Simulation summary

Crystal & Space group & Theory & Result \\
\hline
Ru2PtNiAl4 & P4mm & PBEsol+DMFT & γ 7.216 mJ/(mol K²) \\
Ac4Si2Cl3 & P-3m1 & r2SCAN+rVV10 & energy above the convex hull 27 meV per atom; crystal binding energy relative to isolated atoms 4.88 eV/atom; N(E_F) 0.26 per eV per atom; band-structure Sommerfeld coefficient γ_band 5.58 mJ/(mol K²); ρ_calc 6.07 g/cm^3; formation energy per atom including spin-orbit coupling -1.654 eV/atom \\
Al5InSc2 & Amm2, no. 38 & r²SCAN & energy above the convex hull 97 meV per atom; crystal binding energy relative to isolated atoms 3.92 eV/atom; N(E_F) 0.47 per eV per atom; band-structure Sommerfeld coefficient γ_band 8.96 mJ/(mol K²); ρ_calc 3.89 g/cm^3 \\
Ga6Ta10C & P-31m, no. 162 & r²SCAN & energy above the convex hull 0.0 meV per atom; crystal binding energy relative to isolated atoms 6.56 eV/atom; N(E_F) 0.53 per eV per atom; band-structure Sommerfeld coefficient γ_band 21.1 mJ/(mol K²); ρ_calc 13.84 g/cm^3; formation energy per atom including spin-orbit coupling -0.440 eV/atom \\
La13In2 & P-1 & r²SCAN & energy above the convex hull 34 meV per atom; crystal binding energy relative to isolated atoms 3.90 eV/atom; N(E_F) 1.07 per eV per atom; band-structure Sommerfeld coefficient γ_band 37.6 mJ/(mol K²); ρ_calc 6.18 g/cm^3 \\
Zr5Sb3As & P6_3/mcm, no. 193 & r²SCAN & vib. entropy (50 K) 30.6 J/(mol K); vib. entropy (100 K) 109.8 J/(mol K); vib. entropy (200 K) 235.8 J/(mol K); vib. entropy (298 K) 319.5 J/(mol K); vib. entropy (600 K) 472.5 J/(mol K); vib. entropy (1000 K) 586.8 J/(mol K) \\
Cr2V & I4/mmm, no. 139 & PBEsol+DMFT & γ 3.690 mJ/(mol K²) \\
Rh2ZnAl8 & C2/m & r²SCAN & energy above the convex hull 51 meV per atom; crystal binding energy relative to isolated atoms 4.20 eV/atom; N(E_F) 0.21 per eV per atom; band-structure Sommerfeld coefficient γ_band 5.4 mJ/(mol K²); ρ_calc 4.82 g/cm^3 \\
Cu4SrAs2 & P4_2/mnm, no. 136 & r²SCAN & energy above the convex hull 53 meV per atom; crystal binding energy relative to isolated atoms 3.68 eV/atom; N(E_F) 0.22 per eV per atom; band-structure Sommerfeld coefficient γ_band 3.71 mJ/(mol K²); ρ_calc 7.15 g/cm^3 \\
SnGa4O8 & C2/m, no. 12 & r²SCAN & vib. entropy (50 K) 10 J/(mol K); vib. entropy (100 K) 48 J/(mol K); vib. entropy (200 K) 142 J/(mol K); vib. entropy (298 K) 226 J/(mol K); vib. entropy (600 K) 416 J/(mol K); vib. entropy (1000 K) 572 J/(mol K) \\
AlFeSr2O6 & P4/mmm, no. 123 & r2SCAN+U & heat capacity C_v at 50 K 23 J/(mol K); heat capacity C_v at 100 K 80 J/(mol K); heat capacity C_v at 200 K 163 J/(mol K); heat capacity C_v at 298 K 201 J/(mol K); heat capacity C_v at 600 K 235 J/(mol K); heat capacity C_v at 1000 K 244 J/(mol K) \\
Sc5Bi4Te & I4/m & r2SCAN+rVV10 & energy above the convex hull 8 meV per atom; crystal binding energy relative to isolated atoms 4.34 eV/atom; N(E_F) 0.29 per eV per atom; band-structure Sommerfeld coefficient γ_band 6.8 mJ/(mol K²); ρ_calc 7.46 g/cm^3; formation energy per atom including spin-orbit coupling -0.944 eV/atom \\